Simulation summary

crystal	space group	method	remark	formation energy [eV per atom]
α-K2Hg3Sn2S8	-	r²SCAN	-	-0.66
Rb2P3	Fmmm	r2SCAN+rVV10	-	-0.56
LaAuIn5	P4/mmm	r²SCAN	-	-0.45
C7H8ClCuN3O2	P-1	r2SCAN+rVV10	-	-0.29
Rb13Ag2P5	P-3m1	r2SCAN+rVV10	-	-0.34
Ru2IrGa4	I4/mmm	r²SCAN	-	-0.40
Mo2GaC MAX phase	-	PBEsol	-	-0.19
C4H16Cl4CuN2O2	C2/c	r2SCAN+rVV10	-	-0.56
SnF3	P42/mcm	r²SCAN	-	-2.58
Li2ThGeSe2S2	P2/m	HSE06	-	-1.30
CaCuZnGe2	I-4m2	r²SCAN	-	-0.42
BaMoF6	R-3	MS-B86bl	doubtful: it includes the strain energy of another functional's geometry	-2.88